Calculated properties

Calculations on MgPtF6 in Fm-3m with r2SCAN yield a unit cell volume (32 atoms) of 475.8 Å³.

With r2SCAN, we obtain for Pt2AgZn in Pmmm a conventional cell volume (Z = 1) of 60.90 Å³.

Calculations on Ba2ZnSb2 in Ibam with PBE yield a volume of the conventional unit cell of 729.2 Å³, a number of atoms in the cell of 20 and a volume per atom of 36.46 Å³.

With PBE+D3(BJ), we obtain for MoReS4 in P-6m2 a unit-cell volume (Z = 1) of 102.0 Å³.

With PBEsol, we obtain for MoCo3GeSi3 in R3 a cell volume (hexagonal axes, 24 atoms) of 288.2 Å³ and a volume per atom of 12.01 Å³.

With r2SCAN, we obtain for LiNiCoF6 in P42nm a volume of the unit cell of 189.7 Å³ and a number of formula units Z of 2.

With r2SCAN, we obtain for Sc3Ru3BAs2 in P-62m a unit-cell volume of 133.8 Å³ and a number of formula units Z of 1.

Calculations on GdPtBi in F-43m with CHGNet 0.3.0 (machine-learned potential) yield a conventional cell volume of 314.8 Å³ and a number of formula units Z of 4.

Calculations on SrAl3Ge2 in R-3m with r2SCAN yield a cell volume (hexagonal axes, 54 atoms) of 1190 Å³.

With AM05, we obtain for CsRb2Au3As2 in C2/m a conventional cell volume (Z = 2) of 492.1 Å³.

With PBE, we obtain for W2HfTiO8 in Pmmm a unit cell volume of 139.5 Å³, a number of formula units Z of 1 and a volume per atom of 11.63 Å³.

With optB86b-vdW, we obtain for HfTiRh2As2 in P-4m2 a volume of the unit cell (6 atoms) of 105.9 Å³.

Calculations on SbSCl in Pm with r²SCAN+D4 yield a volume of the unit cell of 170.9 Å³ and a number of atoms in the cell of 6.

With r²SCAN+D3(BJ), we obtain for P3S3O2 in I4/mmm a unit-cell volume of 451.3 Å³ and a number of atoms in the cell of 32.

Calculations on Hf2TiC3 in P-3m1 with PBEsol yield a volume of the unit cell (Z = 1) of 68.79 Å³.

With PBEsol, we obtain for RbLiMgSe2 in I-4m2 a unit-cell volume of 255.7 Å³, a number of atoms in the cell of 10 and a volume per atom of 25.57 Å³.

With r²SCAN+U, we obtain for CaMoF6 in P-1 a volume of the conventional unit cell of 138.9 Å³ and a number of formula units Z of 1.

Calculations on MgNiO2 in R-3m with r²SCAN+U yield a conventional cell volume (hexagonal axes) of 110.5 Å³, a number of atoms in the cell of 12 and a volume per atom of 9.210 Å³.

With r2SCAN, we obtain for Ba2SbBr in R-3m a unit cell volume (hexagonal axes, 12 atoms) of 513.5 Å³.

With r²SCAN+rVV10, we obtain for CsZnI3 in Cmc21 a volume of the unit cell of 834.2 Å³ and a number of formula units Z of 4.

Calculations on PbICl (lead chloride iodide) in Pnma with rev-vdW-DF2 yield a unit cell volume (Z = 4) of 362.9 Å³ and a volume per atom of 30.24 Å³.

With r²SCAN+D3(BJ), we obtain for Ca (calcium) in Im-3m a unit cell volume of 84.91 Å³ and a number of atoms in the cell of 2.

Calculations on Ni2GeSi in Pmc21 with PET-MAD-S 1.6 (machine-learned potential) yield a volume of the unit cell of 100.9 Å³ and a number of formula units Z of 2.

Calculations on CoNi2Si6 in Immm with PBEsol yield a volume of the conventional unit cell (Z = 2) of 228.8 Å³.